{"compound": "Mg2CdO3", "space_group": "P-3m1", "method": "optB88-vdW", "volume of the conventional unit cell (6 atoms) [Å³]": 65.77, "volume per atom [Å³]": 10.96}
{"compound": "PtSn2", "space_group": "P21/c", "method": "DFT-r2SCAN", "unit cell volume [Å³]": 279.4, "number of atoms in the cell": 12}